{"formula": "As2Se3", "sg": "C2/m, No. 12", "xc": "Boltzmann equation in r²SCAN+rVV10", "wave-like tunneling fraction of the lattice thermal conductivity at 300 K from the Boltzmann transport equation with r2SCAN [%]": 15.59, "κ_ph anisotropy ratio (max/min, 300 K, r2SCAN-BTE)": 3.92, "lattice contribution to the thermal conductivity along the least conducting axis at 300 K, calculated by solving the BTE with the r²SCAN functional [W m-1 K-1]": 0.61, "r2SCAN Boltzmann-equation mean phonon linewidth relative to frequency at 300 K [%]": 4.87, "average lattice thermal conductivity at 300 K from the Boltzmann transport equation with r2SCAN [W m-1 K-1]": 1.35, "lab value": "As2Se3 (phase not stated): thermal conductivity = 1.4 W/(m K) (298 K)"}
{"formula": "CuZn2P2O8", "sg": "P-1", "case": "(001) surface, 6.1 Å film", "xc": "HSE", "magnetic moment [Bohr magnetons per atom]": 0.1}
{"formula": "Co2Ni9Pd", "sg": "P4/mmm, No. 123", "xc": "r²SCAN+SOC", "orbital contribution to the Co magnetic moment with spins oriented along the c axis [μB]": 0.080, "μ_orb of Co (spins ∥ a) [μB]": 0.082}
{"formula": "Cu2Ag7", "sg": "I4/mmm, No. 139", "xc": "r²SCAN", "Cu 3d projected DOS at the Fermi level (states/eV per Cu atom)": 0.083, "Ag 4d projected DOS at the Fermi level (states/eV per Ag atom)": 0.040}